First-principles data

According to PBEsol with spin–orbit coupling, ZrPtCu4 [F-43m] has a superconducting temperature at other mu star (0.10) of 0.00 K and a superconducting temperature at other mu star (0.16) of 0.00 K.
According to PBEsol, Sr5Rh14B10 [Fmmm] has a superconducting temperature at other mu star (0.10) of 0.00 K and a superconducting temperature at other mu star (0.16) of 0.00 K.
According to PBEsol with spin–orbit coupling, TaW3 [Immm] has a superconducting temperature at other mu star (0.10) of 0.00 K and a superconducting temperature at other mu star (0.16) of 0.00 K.
At the r2SCAN level, Ti2ZnN [P63/mmc] shows a superconducting temperature at other mu star (0.10) of 1.4 K and a superconducting temperature at other mu star (0.16) of 0.34 K.
According to r2SCAN, Ca$_{3}$Ag$_{2}$Al$_{7}$ [R-3m] has a superconducting temperature at other mu star (0.10) of 0.29 K and a superconducting temperature at other mu star (0.16) of 0.00 K.
According to PBEsol with spin–orbit coupling, Rh$_{6}$SnSb [Fm-3m] has a superconducting temperature at other mu star (0.10) of 0.86 K and a superconducting temperature at other mu star (0.16) of 0.13 K.
According to PBEsol with spin–orbit coupling, monoclinic niobium ditelluride has a superconducting temperature at other mu star (0.10) of 0.18 K and a superconducting temperature at other mu star (0.16) of 0.00 K.
According to r2SCAN, Ca$_{2}$NiPdZn [Imm2] has a superconducting temperature at other mu star (0.10) of 0.00 K and a superconducting temperature at other mu star (0.16) of 0.00 K.
At the r2SCAN level, SrNiGe [Pnma] shows a superconducting temperature at other mu star (0.10) of 0.14 K and a superconducting temperature at other mu star (0.16) of 0.00 K.
At the PBEsol with spin–orbit coupling level, ZrAuGa [P-6m2] shows a superconducting temperature at other mu star (0.10) of 0.00 K and a superconducting temperature at other mu star (0.16) of 0.00 K.
According to r2SCAN, CaNiCu$_{2}$ [R-3m] has a superconducting temperature at other mu star (0.10) of 0.00 K and a superconducting temperature at other mu star (0.16) of 0.00 K.